Simulation summary

compound  symmetry  system  method  result
molybdenum ditelluride  #187  positive charge carriers (holes)  HSE06+SOC  Seebeck coefficient (1e+18 cm⁻³ doping, 300 K) 496 μV/K; Seebeck coefficient (1e+19 cm⁻³ doping, 300 K) 301 μV/K; Seebeck coefficient (1e+20 cm⁻³ doping, 300 K) 131 μV/K; Seebeck coefficient (1e+21 cm⁻³ doping, 300 K) 27 μV/K
C₁₂H₁₁Fe₂NO₈S₂  #2  -  r²SCAN+rVV10  mean Bader atomic volume of nitrogen 10.2 Å^3; mean Bader atomic volume of hydrogen 6.5 Å^3; mean Bader atomic volume of iron 9.5 Å^3; mean Bader atomic volume of carbon 8.9 Å^3; mean Bader atomic volume of oxygen 18.9 Å^3; mean Bader atomic volume of sulfur 22.9 Å^3
CeRuBiO  P4/nmm  -  HSE06  magnetic moment per atom 0.26 μB per atom
2H-tungsten diselenide  #194  Re(W)  r²SCAN+rVV10 with HSE06 band edges  trap level Et − Ev (+/0) 1.07 eV; trap depth Ec − Et (+/0) 0.43 eV; trap level Et − Ev (0/-) 1.39 eV; trap depth Ec − Et (0/-) 0.11 eV
Hf₆Si₂B  #189  -  r2SCAN  Vzz(Si) 2.05 ×10²¹ V/m²; EFG asymmetry parameter η at the Si site 0.00; Vzz(B) -0.99 ×10²¹ V/m²; EFG asymmetry parameter η at the B site 0.00; magnitude of the B quadrupole coupling constant 0.977 MHz; highest NQR transition frequency for B 0.488 MHz
Ti₁₅YO₂₄  #148  double counting: following, bands: r2scan, kelvin: 600  r²SCAN+DMFT at 600 K  minimum of the magnetic-ion character at the VBM and at the CBM (DMFT, 0 if gapless or if the gap is set by a wide band) 91 %
BeHg₃Te₄  #160  -  r2SCAN  isotropic shear modulus μ (Hill approximation) 15.39 GPa; Young's modulus (Voigt–Reuss–Hill average) 41.26 GPa; C11 61.74 GPa; C12 31.71 GPa; C13 29.85 GPa; C33 83.34 GPa
Sc₂Sr₂Si₂O  #139  -  r2SCAN  reflectance at a wavelength of 450 nm 44 %; reflectance at a wavelength of 550 nm 37 %; reflectance at a wavelength of 633 nm 37 %; reflectance at a wavelength of 650 nm 39 %
Ge₂TeSe  #160  v(Te)  DD-RSH-CAM  trap level Et − Ev (0/-) 0.01 eV; trap depth Ec − Et (0/-) 0.35 eV; trap level Et − Ev (-/2-) 0.04 eV; trap depth Ec − Et (-/2-) 0.32 eV
Sc6PTe3S2  C2/m  -  r2SCAN  ΔEf -1.67 eV atom⁻¹
AlGaCdTeS₃  #1  -  r²SCAN+rVV10  convex hull distance ΔE_hull 51 meV per atom; cohesive energy 3.68 eV atom⁻¹; mass per unit volume 4.13 g/cm3; ΔHf (incl. SOC) -0.844 eV atom⁻¹
HfSiO4  I41/amd  N on O's site  r²SCAN with HSE06 band edges  trap level Et − Ev (+/0) 1.12 eV; trap depth Ec − Et (+/0) 6.12 eV
HgCe₂K₃S₆  #12  -  r²SCAN+rVV10  magnetic moment per atom 0.00 μB per atom
Ca₅SrS₆  #12  positive charge carriers (holes)  HSE06+SOC  maximum S²σ/τ at 300 K for abs(S) ≥ 100 μV/K 8.1 ×10¹⁰ W/(m K² s)
CaB₄S₇  #31  -  r²SCAN with HSE06 band edges  p-type pinning level above the valence band edge 0.51 eV; n-type doping limit below the CBM 1.60 eV
AlZrAu₂  #225  -  r2SCAN  first-neighbor distance r(Au–Al) 2.86 angstrom; first-neighbor distance r(Au–Zr) 2.86 angstrom
zinc blende gallium arsenide  -  Te(As)-Hᵢ associate  r2SCAN  trap level Et − Ev (2+/0) 0.13 eV
Pt₃Fe  #139  -  SevenNet-l3i5 (machine-learned potential)  wavenumber of the lowest-lying optical phonon at the Brillouin zone centre (negative if imaginary) 70.41 cm^-1
Ge₇Si₂₅  #1  (010) surface, outermost layer Ge₂Si₆, subsurface GeSi₇  r2SCAN  workfunction 4.62 eV
Al₂NiLu  #63  -  r2SCAN  real part ε1 of the complex permittivity for 633 nm light -2.4; imaginary part of the dielectric constant at a wavelength of 633 nm 21
RhCrCuSe₄  #74  -  r²SCAN+SOC  orbital contribution to the Cu magnetic moment with spins oriented along the c axis 0.008 μB; orbital contribution to the Rh magnetic moment with spins oriented along the c axis 0.002 μB; Cu orbital moment for magnetization along the b axis 0.009 μB; Rh orbital moment for magnetization along the b axis 0.012 μB
Cu₄V₅Si₄  #87  -  r2SCAN  volume 12.6 A^3/atom
TiLa₃LiO₇  #4  -  HSE06  calculated band gap Eg 5.00 eV
ZnAuBa₃  #11  -  r2SCAN  occupation n_5p per Ba atom 6.0; mean energy of the filled barium 5p states measured from the Fermi level -14.55 eV; occupation n_5d per Au atom 9.9; mean energy of the filled gold 5d states measured from the Fermi level -4.65 eV; occupation n_3d per Zn atom 10; mean energy of the filled zinc 3d states measured from the Fermi level -7.42 eV